Simulation summary

Al4Si4AsP3 (space group Cm); SOGGA (remark: doubtful); mean electronic relative permittivity 10.68; long-wavelength refractive index (mean over directions) 3.268
ScCuAl4 (space group P4/mmm), (113) surface; r2SCAN meta-GGA; surface energy 1.45 J/m2
Ca3In2As4 (space group Pnnm); r2SCAN+rVV10; volume 25.5 Å³/atom
Ga2AlN2P (space group Imm2); r2SCAN meta-GGA; volume 13.8 Å³/atom
cuprite Cu2O, hydrogen hopping between interstitial positions, q = -1; RPA+ on r2SCAN's orbitals (remark: The lowest form's or the saddle's largest moves, in the smaller cell and then in HSE06, add up to over 0.8 Å, so HSE06's value is less sure; this method missed its lab check); migration barrier (in all three dimensions) 0.14 eV
hexagonal LiPd(10-10)/half-Heusler TaRuSb(110); r2SCAN+rVV10 (remark: this method failed a lab check: work of separation); work of separation 2.98 J/m²
Fr2PbCl6 (space group Fm-3m); r2SCAN+rVV10; mean electron effective mass 0.55 m_e
Mg4NiAu3 (space group P4/mmm); r2SCAN meta-GGA; unscreened plasma energy of free electrons 7.18 eV; least unscreened plasma energy over polarisations 6.09 eV; lowest plasmon 8.88 eV; plasmonic quality −ε1/ε2 at 633 nm 1.2; sunlight absorbed by an opaque piece 19 %; daylight through a 10 nm film 22 %
ScBrI2 (space group Cm); BEEF-vdW; lowest optical phonon at the zone centre (negative if imaginary) 27.96 cm⁻¹
Lu2WO6 (space group P212121), small hole polaron; r2SCAN meta-GGA; trapping energy 0.93 eV; level above valence band 2.25 eV; distortion energy 1.32 eV; hopping barrier 0.48 eV
LiFeAlTe4 (space group Pc); r2SCAN meta-GGA; formation energy -0.35 eV/atom
NaYbNiWO6 (space group P21); r2SCAN+U; electron density of states mass 33 m_e; effective density of conduction states at 300 K 4.8e+21 per cm³; distance to the next conduction band of its spin 0.00 eV; hole mass 6.9 m_e; hole density of states mass 6.1 m_e; effective density of valence states at 300 K 3.8e+20 per cm³
GaAs1−xPx (x = 0.375)/InxAl1−xP (x = 0.0625) heterojunction on In0.0625Al0.9375P(001); HSE06 + SOC; electron barrier from the first layer into the second -0.570 eV; hole barrier from the first layer into the second 0.968 eV; calculated first layer's gap 1.830 eV; calculated second layer's gap 2.228 eV
Mg3Pd (space group Cmcm); r2SCAN meta-GGA; mean Bader basin volume (Mg) 9.7 Å³; mean Bader basin volume (Pd) 49.6 Å³
Sr3WN4 (space group Pmn21); r2SCAN meta-GGA; strongest Raman line 410 cm-1; strongest Raman line percent of area 14; strongest Raman line efficiency 130 ×10⁻⁹ per cm per sr; total Raman efficiency 870 ×10⁻⁹ per cm per sr; mean electronic permittivity 4.61
scheelite SrWO4 (space group I41/a); G0W0@r2SCAN (with r2SCAN's spin-orbit coupling added); calculated least direct gap by G0W0 with spin-orbit coupling 7.00 eV; calculated excess of the least direct gap over the band gap by G0W0 with spin-orbit coupling 0.00 eV
Co4Ti3Al (space group Im-3m), lattice fixed to that of Co4Ti3Fe; GGA-PBEsol; lowest optical phonon at the zone centre (negative if imaginary) 146.7 cm⁻¹
KEuMo2O8 (space group P-1); r2SCAN shifted to the HSE06 gap; refractive index at long wavelengths 1.96; electronic permittivity 3.84; refractive index at 589 nm 2.01; birefringence at long wavelengths 0.031; birefringence at 589 nm 0.031; Abbe number 19
Ca6AuN3Br2 (space group P-3m1); r2SCAN meta-GGA; mean electron effective mass 0.30 m_e
C6H6MnO6S (space group Pnma); r2SCAN+rVV10; elastic constant (C44) 15.9 GPa; elastic constant (C55) 11.2 GPa; elastic constant (C66) 5.0 GPa
NaTa2Si2O8(PO4) (space group Cc); r2SCAN meta-GGA; nearest neighbours (P–O) 1.52 Å; nearest neighbours (Si–O) 1.61 Å; nearest neighbours (Ta–O) 1.89 Å; nearest neighbours (Na–O) 2.43 Å
ErCu3Fe4O12 (space group Im-3), at 300 K; r2SCAN+U; lattice thermal conductivity 1.8 W/(m K); isotopically pure lattice thermal conductivity 1.9 W/(m K); lattice thermal conductivity in 100 nm grains 1.8 W/(m K); lattice thermal diffusivity 0.57 mm²/s; isochoric heat capacity 3.19 MJ/(m³ K); heat capacity weighted anharmonic linewidth percent of frequency 5.2
ordered MoS0.5Se1.25Te0.25 (space group P3m1); GFN1-xTB (tight binding) (remark: doubtful: it relaxed to a cell whose proportions differ from the given one's by over 8%); hole mass (harmonic mean over directions) 1.017 m_e; shear modulus (Hill average) 25.07 GPa; Young's modulus (Hill average) 64.31 GPa; elastic constant C11 134.1 GPa; elastic constant C12 23.95 GPa
Ca2SbI (space group R-3m); r2SCAN+rVV10; calculated band gap 1.39 eV